Simulation summary

| compound | space group | functional | bare plasma frequency from the r2SCAN functional, after any correction for spin-orbit effects [eV] |
|---|---|---|---|
| Ba2PdSn6 | P-3m1 | the bands' velocities (r2SCAN, with PBEsol's spin-orbit correction) | 3.68 |